{"formula": "Cr1 Cu1 O4", "sg": "P-1, no. 2", "xc": "r2SCAN+U", "site magnetic moment (max.) [μB]": 0.71, "μ_0M [T]": 0.00, "magnetic energy difference ΔE = E_other − E_FM (lowest-energy other order) [meV per magnetic atom]": -2}
{"formula": "C28H18Br4CuF2N2O2", "sg": "C2, no. 5", "xc": "HSE06", "computed minimum direct energy gap [eV]": 2.96}